DFT results

1. trigonal V2NbTiN4 (P3m1): PET-OMat-S (machine-learned potential) volume of the unit cell 89.65 Å³, number of atoms in the cell 8
2. rhombohedral Cs2Rb2PBr (R-3m): PET-MAD-S 1.6 (machine-learned potential) conventional cell volume (hexagonal axes, Z = 3) 882.9 Å³
3. BaSrPt2 (Pmma): DFT-PBEsol unit cell volume 223.8 Å³, number of atoms in the cell 8
4. tetragonal Sn3Zn2CdN6 (I-42d): r2SCAN+rVV10 volume of the conventional unit cell (48 atoms) 673.9 Å³, volume per atom 14.04 Å³
5. orthorhombic Hg2BeSSe2 (Cmc21): PET-MAD-S 1.6 (machine-learned potential) volume of the conventional unit cell (24 atoms) 561.2 Å³
6. hexagonal MoNbN2 (P63/mmc): DFT-r2SCAN cell volume V 83.36 Å³, number of formula units Z 2
7. tetragonal VTaGe (P4/nmm): MACE-MPA-0 (machine-learned potential) unit cell volume (6 atoms) 90.97 Å³, volume per atom 15.16 Å³
8. In3Ga2P5 (Imm2): GFN1-xTB (tight binding) cell volume (20 atoms) 489.0 Å³, volume per atom 24.45 Å³